LaAuPd2 (space group R3m); PBEsol+DMFT; Sommerfeld parameter γ 4.052 mJ/(mol K²)
IrCoPtAl (space group P4mm); PBEsol+DMFT; Sommerfeld parameter γ 55.40 mJ/(mol K²)
CV2 (space group P-3m1); PBEsol+DMFT; Sommerfeld parameter γ 3.147 mJ/(mol K²) [experiment: VC0.5 (alloy, orthorhombic, Pbcn): Sommerfeld coefficient = 2.27 mJ/(mol K²)]
Y2Ni4AlSi3 (space group P-4m2), -0.8% biaxial strain in the (001) plane; PBEsol+DMFT; Sommerfeld parameter γ 15.21 mJ/(mol K²)
WRuSiGe3 (space group Cm); PBEsol+DMFT; Sommerfeld parameter γ 5.862 mJ/(mol K²)
TaFeNiAl (space group F-43m), same cell size and shape as TaFeIrAl; PBEsol+DMFT; Sommerfeld parameter γ 16.888 mJ/(mol K²)
CrIr3 (space group Pm-3m), +1% uniaxial strain along [111]; PBEsol+DMFT; Sommerfeld parameter γ 18.412 mJ/(mol K²)
CaNi3Si2 (space group P6/mmm); PBEsol+DMFT; Sommerfeld parameter γ 8.892 mJ/(mol K²)